r²SCAN+U+rVV10 and HSE06 run on NiC4O4·4H2O (C2/c) finished: highest polar longitudinal optical phonon frequency = 3687 cm⁻¹
r²SCAN+rVV10 run on Cs3 Se6 Th2 Y1 (C2/m) finished: NN Y–Se separation = 2.91 Å, NN Th–Se separation = 2.96 Å, NN Cs–Se separation = 3.54 Å
evGW0@r²SCAN run on B2 Ge1 Mg1 O6 (R-3), sheared by +3% between the [1-100] and [0001] axes finished: calculated direct band gap = 8.117 eV
DFT-r2SCAN run on La2 Pt3 Ru1 Si4 (P-4m2) finished: 5d-projected electron count per La site in the occupied bands = 2.2, normalized first moment of the occupied La 5d projected density of states about E_F = -3.05 eV, 4f-projected electron count per La site in the occupied bands = 0.2, normalized first moment of the occupied La 4f projected density of states about E_F = -2.32 eV, 4d-projected electron count per Ru site in the occupied bands = 7.5, normalized first moment of the occupied Ru 4d projected density of states about E_F = -2.57 eV
DFT-r2SCAN run on Co3Pt (I4/mmm), (100) surface, 3.6 Å film finished: magnetic moment = 1.6 μB/atom
rev-vdW-DF2 run on (10-10)-oriented Cu4 La1 Sc1 surface (P6/mmm), 14.6-Å-thick slab finished: calculated band-gap energy = 0.0 eV
DFT-r2SCAN run on Rb2LaNb2O7Cl (P4/mmm) finished: modulus of rigidity = 31 GPa, Young's modulus E = 80 GPa
DFT-r2SCAN run on Ir1 Pt1 Rh1 Ti1 (Pmmm) finished: modulus of rigidity = 170 GPa, Young's modulus E = 425 GPa, Poisson ratio = 0.25, theoretical density = 15.6 g/cm^3, bulk modulus (K) = 281 GPa, universal anisotropy = 0.33
DFT-r2SCAN run on cubic antiperovskite Ca3GeO finished: bulk elastic modulus = 65 GPa
r²SCAN+rVV10 run on At6 Fr2 Na1 Yb1 (Fm-3m) finished: cell volume per atom = 48 Å³/atom
MACE-MPA-0 (machine-learned potential) run on Cl2 I2 Mg1 Rb2 (I4/mmm) finished: E_form = -1.7 eV per atom
r²SCAN+rVV10 shifted to the HSE06 gap run on Br1 Mn1 Sb1 Se2 (Pnma) finished: n_a(589 nm) = 3.25, n_b(589 nm) = 3.84, index of refraction along c at a wavelength of 589 nm = 3.57
DFT-r2SCAN run on L12 Ni3Fe (Pm-3m), (111) biaxial strain, ε = +3% finished: magnetic moment = 1.3 μB/atom [observed: unstrained Fe0.25Ni0.75 (Pm-3m): saturation moment per atom 1.22 μB (single crystal, 300 K, atomically ordered, volume magnetization)]
DFT-PBEsol run on C2 Ge5 Sn1 (Pmm2) finished: cell volume per atom = 18 Å³/atom
r²SCAN with HSE06 band edges run on 4H-SiC (P6_3mc), In_C center, growth environment in which the defect forms most readily, lattice site 2b (1/3, 2/3, 0.44) (remark: further charges may be stable) finished: formation energy with the Fermi level at midgap = 9.10 eV
PET-OMat-S (machine-learned potential) run on Co4 Ge6 Hf1 (I-42m), Zn_Ge center (site 1 of 2), 1 out of 18 finished: substitution energy E_sub = 0.0 eV
DFT-r2SCAN run on Ce1 Ga1 Rh1 (Pnma) finished: zz component of the Rh electric-field-gradient tensor in its principal axis system = 6.38 ×10²¹ V/m², EFG asymmetry parameter η at the Rh site = 0.32, zz component of the Ga electric-field-gradient tensor in its principal axis system = -4.75 ×10²¹ V/m², EFG asymmetry parameter η at the Ga site = 0.96, absolute value of eQV_zz/h at the gallium nucleus = 19.6 MHz, position of the highest-frequency peak in the gallium NQR spectrum = 11.2 MHz
DFT-r2SCAN run on Pt2AuIn2 (Immm) finished: imaginary dielectric function ε_2 (interband only) at 3 eV = 11, imaginary dielectric function ε_2 (interband only) at 5 eV = 7.7
r²SCAN+rVV10 run on As2 Au2 Ba1 Eu1 (P-3m1) finished: magnetic moment = 1.2 μB/atom
r²SCAN+rVV10 shifted to the HSE06 gap run on GaAsS4 (P21/c) finished: index of refraction at 589 nm for light polarized 63° from the c-axis = 2.37, n_b(589 nm) = 2.45, refractive index at 589 nm in a direction 19° from the a axis = 2.54
DFT-r2SCAN run on Pd4GaGe (Pnma) finished: cell volume per atom = 15 Å³/atom
r²SCAN shifted to the HSE06 gap run on Cu9O2(PO4)4(OH)2 (P-1) finished: index of refraction at 40° to the b-axis for a wavelength of 589 nm = 1.83, refractive index at 589 nm in a direction 9° from the a axis = 1.97, index of refraction at 589 nm for light polarized 19° from the c-axis = 1.99
r²SCAN+U+rVV10 run on CsCuCoBr5 (P-1) finished: average atomic basin volume of cesium from Bader analysis = 36.8 Å³, average atomic basin volume of copper from Bader analysis = 12.3 Å³, average atomic basin volume of cobalt from Bader analysis = 13.8 Å³, average atomic basin volume of bromine from Bader analysis = 34.4 Å³
r²SCAN+rVV10, harmonic run on Sb1 Te4 Th5 (I4/m), element: Te finished: lowest Γ-point optical phonon frequency (r2SCAN, negative if imaginary) = -12 cm⁻¹, highest Γ-point phonon frequency without LO-TO splitting (r2SCAN) = 162 cm⁻¹, r2SCAN frequency of the softest cell-doubling mode (imaginary shown as negative) = -47 cm⁻¹, largest imaginary phonon frequency (r2SCAN, given as negative, 0 if none) = -47 cm⁻¹, maximum phonon frequency (r2SCAN) = 163 cm⁻¹